Crystal	Space group	Theory	F_vib including zero-point energy at 50 K [meV/atom]	F_vib including zero-point energy at 100 K [meV/atom]	F_vib including zero-point energy at 200 K [meV/atom]	F_vib including zero-point energy at 298 K [meV/atom]	F_vib including zero-point energy at 600 K [meV/atom]	F_vib including zero-point energy at 1000 K [meV/atom]
cubic Cd3ZnTe4	P-43m, no. 215	r2SCAN+rVV10	18	10	-20	-63	-236	-526
AsTe	P-1	r2SCAN+rVV10	20	12	-19	-60	-232	-519
cubic Ga8As7P	F-43m, no. 216	r2SCAN meta-GGA	35	31	14	-13	-140	-368
fcc Pd	-	r2SCAN meta-GGA	25	21	0.0	-33	-178	-430
Ca2CuAlO5	Ima2	r2SCAN meta-GGA	67	66	58	43	-40	-204
triclinic C8H16Ba2O14	P-1, no. 2	r2SCAN+rVV10	189	187	180	169	110	-9
half-Heusler LuPtSb	F-43m	r2SCAN meta-GGA	21	16	-9	-46	-203	-471
tetragonal Ag2CdO4	I41/a, no. 88	r2SCAN meta-GGA	59	57	45	26	-71	-256